Simulation summary

With DFT (r2SCAN), we obtain for Ag2ZnGa [I-4m2] a resistivity from phonons at 300 K (in the basal plane) of 11.35 μΩ cm, a resistivity from phonons at 300 K (along c) of 21.85 μΩ cm, an electron-phonon coupling constant λ of 0.633 and an electrons' mean free path at 300 K of 8.873 nm.